Simulation summary

We ran r²SCAN on trigonal RaGaAtO₆ (P312, No. 149) and found that its effective mass of electrons is 0.62 m_e.